{"formula": "LiAgV2O4F4", "sg": "P2/c", "xc": "r2SCAN", "lithium electric field gradient (V_zz) [×10²¹ V/m²]": 0.036, "electric field gradient asymmetry η at the lithium nucleus": 0.37, "magnitude of the Li quadrupole coupling constant [MHz]": 0.035, "frequency of the uppermost Li NQR line [MHz]": 0.018, "silver electric field gradient (V_zz) [×10²¹ V/m²]": -3.82, "electric field gradient asymmetry η at the silver nucleus": 0.24}